compound	symmetry	functional	remark	result
PbCuCs2F6	Fm-3m, cubic	r²SCAN	other calculations of this phase find no net moment	magnetic moment per formula unit 1.0 μB
InMgCsF6	Imma, orthorhombic	r²SCAN	-	net moment per formula unit 0.00 μB
VOBr	Pmmn, orthorhombic	r²SCAN+rVV10	other calculations of this phase find no net moment	magnetic moment 2.00 μB/formula unit
VMgO3	Cmcm, orthorhombic	HSE06	the magnetic order is undecided	magnetic moment per formula unit 0.00 μB
Fe4GdBaO7	I-4, tetragonal	PBEsol	another spin order may be lower	net magnetisation 24.00 μB per formula unit
Zn4SbTe2I	I-42m, tetragonal	r²SCAN	-	net moment per formula unit 0.00 μB
Pd2Ca3	R-3, rhombohedral	PBEsol	-	magnetic moment 0.00 μB per formula unit
Ba16O15F	Im-3m, cubic	r²SCAN0	-	magnetic moment per formula unit 0.00 μB
Ni3CoO4	Cmmm, orthorhombic	r²SCAN+rVV10	-	net magnetic moment 9.00 μB per formula unit
Ni3Co	I4/mmm, tetragonal	PBEsol	-	total magnetic moment 3.49 μB/formula unit
CdXe2Br2	R-3m, rhombohedral	r²SCAN+D4	-	net magnetic moment 0.00 μB/formula unit
Co3Al3Si4	Im-3m	r²SCAN	-	net magnetic moment 0.00 μB/formula unit
TlMnSe2	P63/mmc	r²SCAN	-	total magnetic moment per formula unit 4.03 μB
NiFeB	Fmmm, orthorhombic	vdW-DF-cx	-	net magnetic moment 1.76 μB/formula unit
HgBaRb2F8	P2/m, monoclinic	r²SCAN	-	net magnetic moment 2.00 μB/formula unit
PbCa3Se	Pm-3m, cubic	r²SCAN+rVV10	-	total magnetic moment per formula unit 0.00 μB
CuBa2S2Br2	I4/mmm, tetragonal	rev-vdW-DF2	-	net magnetic moment 0.00 μB per formula unit
CdI2-type FeI2	-	vdW-DF	other calculations of this phase find no net moment	net magnetic moment per f.u. 4.00 μ_B
CoMnP	P-62m, hexagonal	WC	-	total magnetic moment 2.99 μB per formula unit
Co4P3S	Pm, monoclinic	r²SCAN+rVV10	-	total spin moment 1.99 μB per formula unit
Al24Sr16O48TeSe3	F-43m, cubic	r²SCAN	-	net moment 0.00 μB/formula unit
AlCo6Ge	P4/mmm, tetragonal	r²SCAN	-	magnetic moment 9.18 μB per formula unit
Ta4Co2K2O13	C2/m, monoclinic	r²SCAN	another spin order may be lower	magnetic moment 6.01 μB per formula unit
MgO	-	r²SCAN0	-	total magnetic moment 0.00 μB per formula unit
HgPt2Ca2	Immm, orthorhombic	r²SCAN	-	total magnetic moment 0.00 μB/formula unit
La3MnSe6	Cmc21	r²SCAN+rVV10	-	net moment 4.0 μB/formula unit
LiCd2GaO4	Pc	r²SCAN	-	total magnetic moment per formula unit 0.00 μB
VCrLiSe3	R-3, rhombohedral	r²SCAN+rVV10	-	total magnetic moment 0.00 μB/formula unit
NbNdCa2O6	Pc, monoclinic	r²SCAN	4f moments left out	magnetic moment 0.00 μB/formula unit
PdMg3Sc4	P4/mmm, tetragonal	r²SCAN	-	magnetic moment 0.00 μB per formula unit
TlLa2	I4/mmm, tetragonal	PBE	-	total spin moment 0.00 μB per formula unit
Mn3IrCu8Te2	R-3m	r²SCAN	the magnetic order is undecided	magnetic moment 3.86 μB per formula unit